Calculated properties

When Si substituting for As in Cu2HfAs2 (P-3m1) (1 in 18) is calculated with MS1, the density of states within about 0.4 eV of the Fermi level is 0.177 states/eV per atom.
We ran r2SCAN on dimolybdenum carbide (Pbcn, No. 60) and found that its states at the Fermi level per eV per atom of its element (Mo 4d) is 0.71 and its states at the Fermi level per eV per atom of its element (C 2p) is 0.085.
When TiMnPt2 (Pmmm) is calculated with r2SCAN, the resistivity times mean free path along worst axis is 17.7 ×10⁻¹⁶ Ω m².
We ran HSE06 on Rh3In4 (R-3m, No. 166) and found that its density of states within about 0.2 eV of the Fermi level is 0.387 states/eV per atom.
We ran r2SCAN on alpha-samarium(III) sulfide (Pnma, No. 62) and found that its electrons per atom (filled shells, Sm 5d) is 1.8, its electrons per atom (filled shells, S 3p) is 4.7 and its band centre from the valence band top (filled shells, S 3p) is -2.10 eV.
When Nd on Zn's site in Zn4P6N12S (I-43m) is calculated with r2SCAN with HSE06 band edges, the unpaired electrons outside 4f shells (charge +1) is 0.00, the unpaired electrons outside 4f shells (charge 0) is 1, the unpaired electrons outside 4f shells (charge -1) is 2, the unpaired electrons outside 4f shells (charge -2) is 1 and the unpaired electrons outside 4f shells (charge -3) is 0.00.
We ran PET-OMat-S (machine-learned potential) on CuCo2Sn2 (Pmma, No. 51) ((100) plane strained biaxially by +1.6%) and found that its energy relative to the unstrained cell is 5.895 meV/atom and its mean in-plane stress, positive in tension is 3.693 GPa.
We ran r2SCAN shifted to the HSE06 gap on Li2BaGeS4 (I-42m, No. 121) and found that its onset of direct absorption at 1 per μm is 4.31 eV, its calculated onset above band gap is 1.06 eV, its onset of direct absorption at 10 per μm is 4.72 eV, its direct absorption at 589 nm is 0.00 per μm and its efficiency of an ideal solar cell 0.5 μm thick by direct absorption is 0.1 %.
We ran r2SCAN on the (10-14) TaWFe6 surface (R-3m, No. 166) and found that its surface energy is 2.58 J/m2.
When SiC(110) (F-43m) on top of orthorhombic InOF(101) is calculated with r2SCAN+rVV10, the work of separation is 2.81 J/m², the shortest distance across is 1.66 Å and the interface dipole is -0.43 eV.
We ran HSEsol+SOC on CuBiOTe (P4/nmm, No. 129) (uniaxially strained by -0.75% along [100]) and found that its calculated band gap is 0.26 eV. Measurements on unstrained CuBiOTe (P4/nmm) find an optical gap of 0.4 eV (optical absorption).
We ran r2SCAN+rVV10 on the (101) C28H22CuN8O6 surface (P-1, No. 2) (top layer H (out of CuH6O2), then H (out of H2O), CH (out of C2H3), CN (out of C2N), N, C2H (out of C3H2), half a plane of C, CH, half a plane of C, N, CH (out of C3H2), C2N, C (out of C2N), CH2 (out of C2H3), C, CO, HO (out of H2O), CuH5O2 (out of CuH6O2) and H2O) and found that its outer atoms move out from slab middle (H) is 0.10 Å.